Calculated properties

We ran r2SCAN+rVV10 on Bi2Ge2Te5 (R3m) (at 300 K) and found that its median free path of the heat carriers is 14 nm, its median v_g (heat carriers) is 1.1 km s⁻¹ and its median lifetime of heat-carrying phonons is 13 ps. When Rb2KVF6 (C2/m) is calculated with r2SCAN+U, the V magnetic moment is 1.54 μ_B. We ran r2SCAN meta-GGA on Pd3Pt2Ga2 (C2/m) and found that its electronic density of states at the Fermi level N(E_F) is 0.45 per eV per atom. When Ca2LaScS4 (P2/m) is calculated with r2SCAN meta-GGA, the real part of the dielectric function at 633 nm is 0.64 and the ε_2 at 633 nm is 1.6. We ran r2SCAN meta-GGA on NaAgV2O4F4 (P2/c) and found that its m*_DOS (electrons) is 18 m_e, its N_c at 300 K is 1.9e+21 per cm³, its energy of the next conduction band above the lowest one is 0.00 eV, its effective hole mass is 23 m_e, its density of states effective mass of holes is 27 m_e and its effective density of states in the valence band at 300 K is 3.6e+21 per cm³. We ran DFT-LDA on ordered Sn0.4Si0.1Ge0.5 (Imm2) (-3% biaxial strain in (010), no Poisson relaxation) and found that its N(E) within ~0.2 eV of E_F is 0.058 states/eV per atom, its strain-induced change in total energy is 22.21 meV/atom and its average in-plane stress (σ_xx + σ_yy)/2 (tensile > 0) is -4.907 GPa. We ran HSE06 hybrid DFT on Sr2Ni3F10 (C2/m) and found that its calculated band gap is 6.3 eV. When the Mg(In) defect in AgZnInTe3 (Cm) is calculated with r2SCAN+rVV10 with HSE06 band edges, the (−1/0) defect level above the top of the valence band is 0.03 eV and the (−1/0) defect level below the bottom of the conduction band is 0.99 eV.